Computed values

Task: estimate the r²SCAN result for ZrPd$_{2}$Pt$_{8}$ in C2/m (remark: metallic, and in good metals electrons carry most of the heat).
Answer: bulk over shear modulus 3.28, longitudinal sound speed 4.29 km/s, transverse sound speed 2.00 km/s, mean sound speed 2.25 km/s, Debye temperature 268 K and minimum lattice thermal conductivity 0.74 W/(m K)